r2SCAN run on monoclinic KGd4H3Br8 (space group Pm) finished: unit cell volume (16 atoms) = 457.0 Å³